Simulation summary

At the DFT-PBE level, NaIr3O4 (Pm-3n) shows a unit cell volume (16 atoms) of 185.0 Å³.
At the DFT-r2SCAN level, La4Ge2Bi (I-42d) shows a conventional cell volume of 877.5 Å³ and a number of formula units Z of 4.
According to r2SCAN+rVV10, the yttrium copper oxide Y3CuO6 (Cmmm) has a cell volume of 270.6 Å³, a number of formula units Z of 2 and a volume per atom of 13.53 Å³.
According to DFT-r2SCAN, Ca7MgV8O16 (C2/m) has a volume of the unit cell (Z = 2) of 719.4 Å³.
At the DFT-HSE06 level, Hf3Ti3MoW2Cu3 (Imm2) shows a unit cell volume (24 atoms) of 391.4 Å³.
According to DFT-r2SCAN, the scandium sulfide Sc4S3 (Cmcm) has a unit cell volume (28 atoms) of 516.9 Å³.
According to HSE06+D3, C10H6Ga2F4N4 (C2/m) has a volume of the conventional unit cell (Z = 2) of 638.5 Å³.
At the r2SCAN+rVV10 level, intermetallic Sc4ZrNi5 (P4/mmm) shows a cell volume V of 156.3 Å³ and a number of formula units Z of 1.
At the DFT-PBEsol level, the hafnium cobalt germanide HfCoGe2 (Pbam) shows a unit-cell volume (Z = 12) of 706.1 Å³.
At the DFT-r2SCAN level, the scandium selenide Sc2Se (P63/mmc) shows a volume of the conventional unit cell of 137.3 Å³, a number of atoms in the cell of 6 and a volume per atom of 22.88 Å³.
According to r2SCAN+SOC, LaPtSiN (P4/nmm) has a cell volume V of 133.8 Å³ and a number of atoms in the cell of 8.
At the HSE06+D3 level, the magnesium mercury telluride Mg2HgTe3 (Cc) shows a volume of the unit cell (Z = 4) of 779.0 Å³ and a volume per atom of 32.46 Å³.